Boltzmann equation in r2SCAN+rVV10 predicts that RhBiTe (Pca21) (temperature: 300) has a mean relative phonon linewidth at room temperature (dispersion-corrected r2SCAN) of 0.4 %.